compound  space group  theory  remark  result
Sn₂GaBr₅  Cmcm  r2SCAN  -  cell volume V (Z = 4) 1218 Å³
Sc₆SiGe₂Se₃  C2/m  PET-OMat-S (machine-learned potential)  -  unit cell volume (24 atoms) 502.1 Å³
VW₃  Fm3̄m  HISS  -  unit cell volume (Z = 4) 240.0 Å³
zinc-blende CdS  F-43m  PBE+D3(BJ)  -  unit cell volume (Z = 4) 201.5 Å³
MgCaBaTe₃  Cmcm  PET-OMat-S (machine-learned potential)  -  unit cell volume 850.7 Å³; number of formula units Z 4; volume per atom 35.44 Å³
ScInSn  Cmcm  r2SCAN  -  volume of the unit cell 278.3 Å³; number of atoms in the cell 12
Ta₂Zr₄Si₄C  C2/m  BEEF-vdW  -  volume of the conventional unit cell 410.2 Å³; number of formula units Z 2
VAlCl₄I₂  C2/m  r²SCAN+rVV10  -  conventional cell volume (Z = 2) 461.8 Å³; volume per atom 28.86 Å³
C₂I₄S₂  P2₁/c  PET-MAD-S 1.6+D3(BJ) (machine-learned potential)  -  unit cell volume 493.0 Å³; number of atoms in the cell 16
ZnNaF₃  Pnma  r2SCAN  -  cell volume (Z = 4) 231.2 Å³; volume per atom 11.56 Å³
Lu₂BaF₈  I4̄2m  PBE  -  volume of the conventional unit cell (Z = 2) 325.8 Å³
fluorite NpO₂  -  HSEsol  -  volume of the unit cell 155.0 Å³; number of atoms in the cell 12
C4H3N3  Pc  HSE06+D3  -  unit cell volume (20 atoms) 217.7 Å³; volume per atom 10.88 Å³
IrNdBa₂O₆  Fm3̄m  r2SCAN  -  cell volume (40 atoms) 618.4 Å³
Li₄Rb₄SeSTe₂  I4mm  PBEsol  -  volume of the conventional unit cell 669.7 Å³; number of atoms in the cell 24
PdTa  P4/mmm  EAM (force field)  doubtful: it relaxed to a cell whose proportions differ from the given one's by over 8%  unit-cell volume (Z = 1) 33.36 Å³; volume per atom 16.68 Å³
Tc₂Ti₂O₁₁  R3̄m  r²SCAN+rVV10  -  unit cell volume (hexagonal axes, 45 atoms) 668.2 Å³
BiTi₂SbAs₂  Cm  HSE06  -  cell volume (12 atoms) 233.9 Å³
CsCl-type RuSc  -  PBEsol  -  unit cell volume 31.76 Å³; number of atoms in the cell 2
AlFe₅Mn₂  P4/mmm  r2SCAN  -  unit cell volume 97.44 Å³; number of atoms in the cell 8
ZrHfS₂Se₂  P2/m  rVV10  -  unit cell volume (6 atoms) 146.7 Å³
YLuAl2O6  I-42m  MACE-MPA-0 (machine-learned potential)  -  unit-cell volume (Z = 2) 202.3 Å³
AgCdBaGe₂  I4̄m2  PET-OMAD-S (machine-learned potential)  -  unit-cell volume 230.4 Å³; number of formula units Z 2
1T-VSe₂  -  rVV10  -  unit-cell volume (3 atoms) 62.45 Å³
MnP-type IrSi  -  MACE-MPA-0 (machine-learned potential)  -  volume of the conventional unit cell (8 atoms) 115.2 Å³
Al₄Co₁₅  P4/mmm  SevenNet-l3i5 (machine-learned potential)  -  conventional cell volume (Z = 1) 221.3 Å³
Li₃Au  P4/mmm  PBE  -  volume of the unit cell 78.87 Å³; number of formula units Z 1
Pt₃Ti₂ZrGeSi₂  Cm  r2SCAN  -  unit cell volume 319.9 Å³; number of atoms in the cell 18
InScN₂  P3m1  PBE  -  unit-cell volume (4 atoms) 60.99 Å³; volume per atom 15.25 Å³
Fr3InAs2  Ibam  r²SCAN+rVV10  -  cell volume V (24 atoms) 998.2 Å³
chalcopyrite SnZnP₂  -  r2SCAN  -  unit cell volume (16 atoms) 361.6 Å³; volume per atom 22.60 Å³
Al5P4As  Cm  GFN1-xTB (tight binding)  -  unit-cell volume 429.1 Å³; number of formula units Z 2